MgHg2S3 [Imm2], Li on Hg's site by r2SCAN+rVV10 with HSE06 band edges (remark: further charges may be stable) → E(-/+) - E$_{VBM}$ 0.03 eV, E$_{CBM}$ - E(-/+) 1.50 eV